NaHf2(AsO4)3 (space group R-3c), Mg on Na's site | HSE06 hybrid DFT | charge-state transition level (+1/−1) referenced to the VBM 4.36 eV | charge-state transition level (+1/−1) under the CBM 1.84 eV
Zr8Cu3Zn (space group P4/mmm, no. 123) | r2SCAN meta-GGA | bulk elastic modulus 111 GPa
SrCuSeF (space group P4/nmm, no. 129), +1% uniaxial strain along [110] | r2SCAN meta-GGA | lowest optical phonon frequency at Γ (imaginary shown as negative) 37.40 1/cm
BiNbO4 (space group P-1), interstitial H | r2SCAN with HSE06 band edges (remark: further charges may be stable) | charge-state transition level (+1/−1) referenced to the VBM 3.20 eV | charge-state transition level (+1/−1) under the CBM 0.65 eV
Fe3Al2Si (space group P-3m1, no. 164), +2% biaxial strain in the (0001) plane, other dimensions held | PBEsol+DMFT | highest long-lived on-site d-electron moment in the paramagnetic (PM) phase 0.366 Bohr magnetons | largest equal-time local magnetic moment of any d shell 1.666 Bohr magnetons | quasiparticle mass enhancement factor m*/mb 1.489
AgInTeSe (space group Cc, no. 9) | r2SCAN+rVV10 and r2SCAN (remark: signs depend on the cell's orientation) | e11 -0.01 C/m² | e12 0.06 C/m² | e13 0.04 C/m² | e15 -0.19 C/m² | e24 0.19 C/m² | e26 0.02 C/m²
TaFeCoSn (space group F-43m, no. 216) | r2SCAN meta-GGA | wavelength of the reflectance dip 520 nm | reflectance at the dip 51 %
RbLaTiO4 (space group P4/nmm, no. 129) | r2SCAN meta-GGA | distance between the nearest titanium and oxygen atoms 1.74 angstrom | distance between the nearest lanthanum and oxygen atoms 2.34 angstrom | distance between the nearest rubidium and oxygen atoms 2.78 angstrom